First-principles data

Q: What does DFT-r2SCAN give for Sc3PdO [Pm-3m]?
A: The volume of the unit cell (5 atoms) is 81.90 Å³ and the volume per atom is 16.38 Å³.